DFT results

compound, space group, system, functional, remark, result
GaAl2BAs4, R3m, -, HSE06, -, computed smallest direct gap 1.034 eV
orthorhombic magnesium germanium nitride, -, -, r2SCAN, -, quadrupole coupling size (Ge) 3.00 MHz; highest NQR line (Ge) 0.488 MHz
ScZnCrO4, Imma, "F substituting for O (next to 2 Cr, 1 Sc and 1 Zn), 1 in 16", DD-r2SCANH, "doubtful: the run may have ended in a false, metastable or unconverged electronic or spin state", computed widest gap near the Fermi level 2.064 eV; computed gap between filled and empty levels 0.000 eV; net spin moment of the cell 0.500 μB; largest spin moment on one atom 3.057 μB
In4NAs3, P21, "V_As^{0} (site 1 of 3), 32-atom cell, from the pure elements", r2SCAN, doubtful: it includes the strain energy of another functional's geometry, formation energy 1.39 eV
Ca4SiP4, P42/nmc, at 600 K, r2SCAN, -, lattice thermal conductivity 2.4 W/(m K); isotopically pure lattice thermal conductivity 2.4 W/(m K); lattice thermal conductivity in 100 nm grains 1.9 W/(m K); lattice thermal diffusivity 1.4 mm²/s; isochoric heat capacity 1.74 MJ/(m³ K); heat capacity weighted anharmonic linewidth percent of frequency 3.3
YNb2Co2, I4/mmm, -, r2SCAN, -, magnetic moment 0.00 μB per atom
CuScF5, C2/c, -, r2SCAN, -, volume 12.8 Å³ per atom
Zn3Ga2Te6, C2, -, r2SCAN+rVV10, -, energy above hull 12 meV/atom; cohesive energy 2.84 eV/atom; density 5.67 g/cm³; formation energy with spin-orbit coupling -0.458 eV/atom
Ba3F8, Cm, -, r2SCAN shifted to the HSE06 gap, -, onset of direct absorption at 1 per μm 3.28 eV; computed onset above band gap 0.04 eV; onset of direct absorption at 10 per μm 3.48 eV; direct absorption at 589 nm 0.00 per μm; efficiency of an ideal solar cell 0.5 μm thick by direct absorption 2.4 %
Y4AsTe3, Cmmm, -, r2SCAN+rVV10, -, "electrons per atom (filled shells, Y 4d) 2.2; electrons per atom (filled shells, As 4s) 1.5; band centre from the Fermi level (filled shells, As 4s) -11.62 eV; electrons per atom (filled shells, As 4p) 3.9; band centre from the Fermi level (filled shells, As 4p) -3.55 eV; electrons per atom (filled shells, Te 5s) 1.6"
Zr2Co2Ag, P4/mbm, -, r2SCAN, -, Neel temperature 502 K; mean field temperature 794 K; Curie Weiss temperature 592 K; magnon bandwidth 848 meV; fastest magnon speed 74 km/s; slowest magnon speed 50 km/s
t-zirconium(IV) oxide, -, "Y_Zr, in the growth that favours it most", r2SCAN with HSE06 band edges, -, formation energy with Fermi level in mid gap 0.08 eV
a-GeTeSe (atomic ratio Ge:Te:Se = 20:30:50), -, -, r2SCAN+rVV10, a learned potential made the glass, static dielectric constant 16.9
TaIrSe4, Cm, -, r2SCAN+rVV10, -, energy above hull 10 meV/atom; cohesive energy 5.20 eV/atom; density 8.66 g/cm³; formation energy with spin-orbit coupling -0.733 eV/atom
Zr3Ir2Au3, P-62m, -, r2SCAN, -, permittivity at 633 nm (ε1) -0.31; permittivity at 633 nm (ε2) 16
MnOs2O8, P-1, -, r2SCAN+rVV10, -, distance to the next valence band of its spin 0.47 eV
L21 CeCu2In, -, -, r2SCAN, -, colour CIELAB (L*) 69; colour CIELAB (a*) 9; colour CIELAB (b*) 3; colour CIELAB (C*) 9
La2CdZnP2O2, P-4m2, on the lattice of La2CdZnAs2O2, MACE-MPA-0 (machine-learned potential), -, shear modulus (Hill average) 29.12 GPa; Young's modulus (Hill average) 75.27 GPa; elastic constant C11 121.5 GPa; elastic constant C12 32.53 GPa; elastic constant C13 37.14 GPa; elastic constant C33 90.44 GPa
RuRh2, I4/mmm, -, r2SCAN, -, formation energy 0.00 eV per atom
Rb2AgAs3Se6, P21/c, "Ba_Rb, site 4e at 0.28 0.63 0.61", DD-RSH-CAM, further charges may be stable, transition level above valence band (+1/0) 2.32 eV; transition level below conduction band (+1/0) 0.31 eV
Mg2Ta3In3Bi7, P4/nmm, -, r2SCAN, -, density 9.16 g/cm³; energy above competing phases 92 meV/atom; cohesive energy 3.38 eV/atom; states at Fermi level 0.41 per eV per atom
AgHg2BS4, Pmn21, (110) surface, r2SCAN, -, surface energy 0.19 J/m²
Y3Sc4Pd4, Immm, -, r2SCAN, -, permittivity at 633 nm (ε1) -2.6; permittivity at 633 nm (ε2) 15
KCuVCl5, C2/c, -, r2SCAN+U, -, electron effective mass 5.10 electron masses